DFT results

Calculations on the (10-11) surface of Ba6Pd2Ag (P-31m) (ending in Ba over Ba and Pd) with DFT (r2SCAN) yield a directionally averaged tensile surface stress of 0.2 N/m.
Calculations on the (0001) surface of CaAl2Si2-type BaCd2As2 (P-3m1) (ending in Cd over As) with r²SCAN+rVV10 yield a directionally averaged tensile surface stress of 0.4 N/m.
With r²SCAN+rVV10, we obtain for the (10-10) surface of Y6RhSb2 (P-62m) (ending in Y over Sb) a directionally averaged tensile surface stress of -0.4 N/m.
With DFT (r2SCAN), we obtain for the Ce₂O₂Te (001) surface (I4/mmm) (half a plane of Te termination above Ce) a directionally averaged tensile surface stress of 0.2 N/m.